Simulation summary

According to r2SCAN, TbMoB4 (space group Pbam) (remark: 4f moments left out) has a magnetic moment per atom of 0.00 Bohr magnetons per atom.